Simulation summary

With r2SCAN meta-GGA, we obtain for ZnAl2Se2S2 (C2) an electric field gradient Vzz at Zn of -1.08 ×10²¹ V/m², a (Vxx − Vyy)/Vzz at the Zn site of 0.94, a magnitude of the Zn quadrupole coupling constant of 3.20 MHz, a highest NQR transition frequency for Zn of 0.855 MHz, an electric field gradient Vzz at Se of -15.1 ×10²¹ V/m² and a (Vxx − Vyy)/Vzz at the Se site of 0.24.

Calculations on TiRh4Zn2Ge (P4/mmm, #123) with r2SCAN meta-GGA yield an electric field gradient Vzz at Ge of -0.55 ×10²¹ V/m², a (Vxx − Vyy)/Vzz at the Ge site of 0.00, a magnitude of the Ge quadrupole coupling constant of 2.60 MHz and a highest NQR transition frequency for Ge of 0.433 MHz.

With r2SCAN meta-GGA, we obtain for CdZnGe2As4 (I-4) an electric field gradient Vzz at Cd of 1.96 ×10²¹ V/m², a (Vxx − Vyy)/Vzz at the Cd site of 0.00, an electric field gradient Vzz at Zn of 1.77 ×10²¹ V/m², a (Vxx − Vyy)/Vzz at the Zn site of 0.00, a magnitude of the Zn quadrupole coupling constant of 5.22 MHz and a highest NQR transition frequency for Zn of 1.57 MHz.

Calculations on FrKS (P4/nmm, #129) with r2SCAN+rVV10 yield an electric field gradient Vzz at S of 0.22 ×10²¹ V/m², a (Vxx − Vyy)/Vzz at the S site of 0.00, a magnitude of the S quadrupole coupling constant of 0.367 MHz and a highest NQR transition frequency for S of 0.183 MHz.

Calculations on YSc2S4 (Cmcm, #63) with r2SCAN meta-GGA yield an electric field gradient Vzz at Y of 8.47 ×10²¹ V/m², a (Vxx − Vyy)/Vzz at the Y site of 0.82, an electric field gradient Vzz at Sc of 0.40 ×10²¹ V/m², a (Vxx − Vyy)/Vzz at the Sc site of 0.48, a magnitude of the Sc quadrupole coupling constant of 2.12 MHz and a highest NQR transition frequency for Sc of 0.443 MHz.

With r2SCAN meta-GGA, we obtain for Zr5Co2Ni (I4/mcm, #140) an electric field gradient Vzz at Co of 4.56 ×10²¹ V/m², a (Vxx − Vyy)/Vzz at the Co site of 0.06, a magnitude of the Co quadrupole coupling constant of 46.3 MHz, a highest NQR transition frequency for Co of 9.93 MHz, an electric field gradient Vzz at Ni of 0.61 ×10²¹ V/m² and a (Vxx − Vyy)/Vzz at the Ni site of 0.00.

Calculations on RbSnVCl6 (P312, #149) with r2SCAN+U+rVV10 yield an electric field gradient Vzz at V of 6.92 ×10²¹ V/m², a (Vxx − Vyy)/Vzz at the V site of 0.00, a magnitude of the V quadrupole coupling constant of 8.69 MHz, a highest NQR transition frequency for V of 1.86 MHz, an electric field gradient Vzz at Cl of -8.00 ×10²¹ V/m² and a (Vxx − Vyy)/Vzz at the Cl site of 0.74.

Calculations on C15 ScFe2 with r2SCAN meta-GGA yield an electric field gradient Vzz at Sc of 0.00 ×10²¹ V/m², an electric field gradient Vzz at Fe of -5.49 ×10²¹ V/m² and a (Vxx − Vyy)/Vzz at the Fe site of 0.00.

Calculations on CeRhGe (Pnma) with r2SCAN meta-GGA yield an electric field gradient Vzz at Rh of 13.0 ×10²¹ V/m², a (Vxx − Vyy)/Vzz at the Rh site of 0.14, an electric field gradient Vzz at Ge of 6.86 ×10²¹ V/m², a (Vxx − Vyy)/Vzz at the Ge site of 0.34, a magnitude of the Ge quadrupole coupling constant of 32.5 MHz and a highest NQR transition frequency for Ge of 5.37 MHz.

With r2SCAN+U, we obtain for NaCo2(SeO4)2(OH)·H2O (Cm) an electric field gradient Vzz at Na of -1.00 ×10²¹ V/m², a (Vxx − Vyy)/Vzz at the Na site of 0.68, a magnitude of the Na quadrupole coupling constant of 2.52 MHz, a highest NQR transition frequency for Na of 1.36 MHz, an electric field gradient Vzz at Co of 9.52 ×10²¹ V/m² and a (Vxx − Vyy)/Vzz at the Co site of 0.87.

With r2SCAN meta-GGA, we obtain for BaGeO3 (P212121) an electric field gradient Vzz at Ba of 9.04 ×10²¹ V/m², a (Vxx − Vyy)/Vzz at the Ba site of 0.89, a magnitude of the Ba quadrupole coupling constant of 51.6 MHz, a highest NQR transition frequency for Ba of 29.0 MHz, an electric field gradient Vzz at Ge of -11.9 ×10²¹ V/m² and a (Vxx − Vyy)/Vzz at the Ge site of 0.83.

Calculations on Y4AgZnAl2 (R-3m) with r2SCAN meta-GGA yield an electric field gradient Vzz at Ag of 0.37 ×10²¹ V/m², a (Vxx − Vyy)/Vzz at the Ag site of 0.00, an electric field gradient Vzz at Zn of -0.24 ×10²¹ V/m², a (Vxx − Vyy)/Vzz at the Zn site of 0.00, a magnitude of the Zn quadrupole coupling constant of 0.714 MHz and a highest NQR transition frequency for Zn of 0.214 MHz.

With r2SCAN meta-GGA, we obtain for Ag5InSn (C2/c, #15) an electric field gradient Vzz at In of 15.0 ×10²¹ V/m², a (Vxx − Vyy)/Vzz at the In site of 0.08, a magnitude of the In quadrupole coupling constant of 280 MHz, a highest NQR transition frequency for In of 46.6 MHz, an electric field gradient Vzz at Sn of 13.1 ×10²¹ V/m² and a (Vxx − Vyy)/Vzz at the Sn site of 0.28.

With r2SCAN+U, we obtain for CuZn3W4O16 (P2) an electric field gradient Vzz at Cu of 26.7 ×10²¹ V/m², a (Vxx − Vyy)/Vzz at the Cu site of 0.10, a magnitude of the Cu quadrupole coupling constant of 142 MHz and a highest NQR transition frequency for Cu of 71.3 MHz.

Calculations on K2TlGa3I6 (C2/m) with r2SCAN+rVV10 yield an electric field gradient Vzz at K of -0.39 ×10²¹ V/m², a (Vxx − Vyy)/Vzz at the K site of 0.04, a magnitude of the K quadrupole coupling constant of 0.573 MHz, a highest NQR transition frequency for K of 0.287 MHz, an electric field gradient Vzz at Tl of -1.89 ×10²¹ V/m² and a (Vxx − Vyy)/Vzz at the Tl site of 0.16.

Calculations on Co2Te3Se (C2/m, #12) with r2SCAN+rVV10 yield an electric field gradient Vzz at Se of 3.12 ×10²¹ V/m² and a (Vxx − Vyy)/Vzz at the Se site of 0.51.